{"formula": "Ga₂ZnS₄", "sg": "Ama2, #40", "xc": "PET-MAD-S 1.6 (machine-learned potential)", "unit-cell volume (Z = 4) [Å³]": 588.5}
{"formula": "CdSnSe₂", "sg": "P6₃mc, #186", "xc": "r2SCAN+rVV10", "unit-cell volume [Å³]": 233.2, "number of formula units Z": 2}
{"formula": "rock-salt AlP", "sg": "Fm3̄m, #225", "xc": "MACE-MPA-0 (machine-learned potential)", "unit-cell volume [Å³]": 129.9, "number of formula units Z": 4, "volume per atom [Å³]": 16.24}
{"formula": "matlockite (PbFCl)", "sg": "P4/nmm, #129", "xc": "PBE", "unit-cell volume (6 atoms) [Å³]": 126.5}
{"formula": "Zr2ON2", "sg": "P1", "xc": "r2SCAN", "unit-cell volume [Å³]": 522.4, "number of formula units Z": 8}
{"formula": "CuSr₃O₄F", "sg": "P4/mbm, #127", "xc": "r2SCAN+U", "unit-cell volume (Z = 2) [Å³]": 256.0}
{"formula": "SiSn", "sg": "P6₃mc, #186", "xc": "GFN1-xTB (tight binding)", "unit-cell volume [Å³]": 331.0, "number of formula units Z": 6}
{"formula": "PdNiAuIn2", "sg": "P3m1", "xc": "PBEsol", "unit-cell volume (Z = 1) [Å³]": 88.29}
{"formula": "Sc₁₁ZnN₁₂", "sg": "Cmmm, #65", "xc": "PBEsol", "unit-cell volume [Å³]": 531.8, "number of atoms in the cell": 48}
{"formula": "NaPF₄", "sg": "R3̄m, #166", "xc": "PBE", "unit-cell volume (hexagonal axes, 18 atoms) [Å³]": 221.8, "volume per atom [Å³]": 12.32}
{"formula": "Bi₃Te₂Se", "sg": "P3m1, #156", "xc": "GFN1-xTB (tight binding)", "unit-cell volume [Å³]": 354.1, "number of atoms in the cell": 12}
{"formula": "Hg2Cd5S4Se3", "sg": "R3m", "xc": "HSE06", "unit-cell volume (hexagonal axes, 42 atoms) [Å³]": 1140}